DFT results

r2SCAN run on H9 Mo1 Pu1 (P-6m2) finished: net magnetic moment μ = 0.00 Bohr magnetons per atom
PBEsol+SOC run on Al1 As2 B1 (P-4m2), +1% biaxial strain in the (001) plane finished: m_h* (harmonic average over directions) = 0.210 m_0
r2SCAN run on Ge3N4 (P-43m) finished: net magnetic moment μ = 0.00 Bohr magnetons per atom
optB86b-vdW run on thallium bismuth selenide (TlBiSe2) (R-3m) finished: net magnetic moment μ = 0.00 Bohr magnetons per atom
r2SCAN, of the electrons alone, at long wavelengths run on Li1 Lu1 Te2 (P3m1) finished: birefringence = 0.405, index of refraction = 2.546
GFN1-xTB (tight binding) run on silicon carbide (SiC) (P-6m2), -1.5% biaxial strain in the (0001) plane (remark: doubtful: it relaxed to a cell whose proportions differ from the given one's by over 8%) finished: strain energy E_s = 14.71 meV per atom, average of the two in-plane principal stresses (tension taken as positive) = -10.23 GPa
HSE06 run on bismuth triborate (BiB3O6) (C2) (remark: without LO-TO splitting) finished: highest Γ-point phonon frequency = 1443 cm⁻¹
r2SCAN+U run on double perovskite La2MnTiO6 finished: net magnetic moment μ = 0.00 Bohr magnetons per atom
r2SCAN+rVV10 run on Ag2 Au1 Li1 Te2 (I4122) finished: bulk modulus = 42 GPa
r2SCAN run on Cs2 I4 O2 U1 (C2/m) finished: mass density = 4.35 g/cm3, energy above the convex hull of competing phases = 21 meV per atom, energy of cohesion = 3.99 eV atom⁻¹
r2SCAN run on CsTlCl3 (Fm-3m) finished: net magnetic moment μ = 0.00 Bohr magnetons per atom
r2SCAN run on As1 N1 O1 Th2 (P3m1) finished: ΔE_f = -2.54 eV atom⁻¹
PBEsol run on Ba3MgS4 (Pm-3m) finished: mass density = 4.026 g/cm3, ⟨d_NN⟩ = 3.076 angstrom, a-axis lattice constant = 6.152 angstrom, average bond length from Mg to its 6 closest atoms = 3.076 angstrom, average bond length from Ba to its 6 closest atoms = 3.076 angstrom
PBEsol run on CaPt(CN)2 (C2/m) finished: volume per atom = 16.8 Å³/atom
r2SCAN+D4 run on LiH2PO4·H2O (P21) finished: net magnetic moment μ = 0.00 Bohr magnetons per atom
r2SCAN+U run on Cr1 O5 V1 (P4/n) finished: volume per atom = 12.2 Å³/atom
r2SCAN run on Ba2 Cd1 Cu2 S4 (P-4m2) finished: volume per atom = 22.3 Å³/atom
r2SCAN run on C3 Ti2 Zr1 (I4/mmm) finished: ΔE_f = -0.97 eV atom⁻¹
LDA run on Ga4Se3S (P-6m2) finished: m_h* (harmonic average over directions) = 0.204 m_0
PET-OMat-S (machine-learned potential) run on As1 B2 In1 P2 (I-4m2) finished: Hill shear modulus = 64.75 GPa, polycrystalline Young's modulus (Hill) = 160.9 GPa, C11 = 185.9 GPa, C12 = 45.28 GPa, C13 = 69.68 GPa, C33 = 198.4 GPa
r2SCAN+U+rVV10 run on Br1 Cl2 W1 (C2/c) finished: volume per atom = 23.8 Å³/atom
HSE06 run on Ba1 Mg2 Sb2 (C2/m) finished: theoretical bandgap = 1.42 eV
PBE run on Al1 O4 W1 (C2/m) finished: theoretical smallest direct gap = 1.15 eV
r2SCANh run on Lu2MgTiO6 (Pmc21) finished: theoretical smallest direct gap = 4.29 eV, mass density = 7.11 g/cm3, energy above the convex hull of competing phases = 20 meV per atom